compound  symmetry  functional  lowest ω_opt(Γ) (< 0 if imaginary) [cm-1]  average linear CTE at room temperature [10⁻⁶/K]  Grüneisen constant γ at room temperature  heat capacity Cp at room temperature [J/(mol K)]  entropy (298.15 K) [J/(mol K)]
AsAuO4  C2/c, #15  DFT (r2SCAN)  83.31  6.770  0.221  107.52  123.96
Rh2Sb  Fm-3m, #225  DFT (PBEsol)  199.0  7.393  1.809  72.21  99.96
CSc2  R-3m, #166  DFT (PBEsol)  212.3  6.461  0.764  63.75  62.64
wolframite InNbO4  -  DFT (r2SCAN)  119.0  4.167  0.874  113.94  111.30